DFT results

When Ag2HgSnTe2S2 (C2) is calculated with G₀W₀@r2SCAN, the G0W0 onset of fast impact ionisation for electrons is 4.87 eV, the computed E_g (G0W0, as used in the ionization rates) is 0.49 eV, the G0W0 onset energy for rapid impact ionization by hot holes is 3.6 eV and the G0W0 electron lifetime at 15 eV above the CBM is 0.56 fs.